DFT results

La3Zn4Si4 [Immm] | r²SCAN | spectral position of the reflectivity minimum: 680 nm | reflectance at the dip: 47 %
LaBiSb [Cmce] | r2SCAN+rVV10 | spectral position of the reflectivity minimum: 520 nm | reflectance at the dip: 41 %
La5IrSe4 [I4/mmm] | r2SCAN+rVV10 | spectral position of the reflectivity minimum: 670 nm | reflectance at the dip: 20 %
SrIn4Ga2 [Cmmm] | r²SCAN | spectral position of the reflectivity minimum: 480 nm | reflectance at the dip: 70 %